Simulation summary

According to r2SCAN+rVV10, C14H14MnN4O4 (space group Iba2) has an average QTAIM atomic volume of Mn of 10.6 Å³, an average QTAIM atomic volume of C of 9.8 Å³, an average QTAIM atomic volume of O of 14.3 Å³, an average QTAIM atomic volume of N of 15.2 Å³ and an average QTAIM atomic volume of H of 5.1 Å³. At the r2SCAN+U level, pyroxene LiGe$_2$VO$_6$ shows an average QTAIM atomic volume of Li of 3.2 Å³, an average QTAIM atomic volume of Ge of 7.6 Å³, an average QTAIM atomic volume of V of 8.0 Å³ and an average QTAIM atomic volume of O of 14.0 Å³. According to r2SCAN meta-GGA, MgCu4Sn-type GdMgNi$_4$ has an average QTAIM atomic volume of Gd of 16.3 Å³, an average QTAIM atomic volume of Mg of 6.0 Å³ and an average QTAIM atomic volume of Ni of 15.5 Å³. At the r2SCAN meta-GGA level, tetragonal Au1 Zn2 Zr3 (space group P4/mmm) shows an average QTAIM atomic volume of Zr of 16.3 Å³, an average QTAIM atomic volume of Au of 24.9 Å³ and an average QTAIM atomic volume of Zn of 19.7 Å³. According to r2SCAN meta-GGA, monoclinic Be1 Eu1 O5 Sm2 (space group P2$_1$/c) has an average QTAIM atomic volume of Sm of 14.4 Å³, an average QTAIM atomic volume of Eu of 16.7 Å³, an average QTAIM atomic volume of Be of 1.3 Å³ and an average QTAIM atomic volume of O of 12.7 Å³. At the r2SCAN meta-GGA level, cubic Ca1 Pt4 Sn1 (space group F-43m) shows an average QTAIM atomic volume of Ca of 12.2 Å³, an average QTAIM atomic volume of Pt of 19.6 Å³ and an average QTAIM atomic volume of Sn of 19.8 Å³. At the r2SCAN meta-GGA level, Sr3Pt2P4 (space group C2/m) shows an average QTAIM atomic volume of Sr of 18.0 Å³, an average QTAIM atomic volume of Pt of 25.9 Å³ and an average QTAIM atomic volume of P of 22.0 Å³. According to r2SCAN meta-GGA, monoclinic Mo1 Zr2 (space group C2/m) has an average QTAIM atomic volume of Zr of 18.3 Å³ and an average QTAIM atomic volume of Mo of 24.7 Å³. According to r2SCAN meta-GGA, VNi5Pt2 (space group Pbam) has an average QTAIM atomic volume of V of 8.9 Å³, an average QTAIM atomic volume of Ni of 10.6 Å³ and an average QTAIM atomic volume of Pt of 17.1 Å³. At the r2SCAN+U level, orthorhombic Bi1 Cr1 O4 (space group Fddd) shows an average QTAIM atomic volume of Bi of 16.2 Å³, an average QTAIM atomic volume of Cr of 7.8 Å³ and an average QTAIM atomic volume of O of 15.2 Å³. At the r2SCAN meta-GGA level, rhombohedral Ag1 F10 Sr4 (space group R-3m) shows an average QTAIM atomic volume of Ag of 14.8 Å³, an average QTAIM atomic volume of Sr of 16.4 Å³ and an average QTAIM atomic volume of F of 15.1 Å³. According to r2SCAN meta-GGA, monoclinic Ag1 Ga2 Sn1 (space group C2/c) has an average QTAIM atomic volume of Ag of 19.5 Å³, an average QTAIM atomic volume of Ga of 19.0 Å³ and an average QTAIM atomic volume of Sn of 25.6 Å³.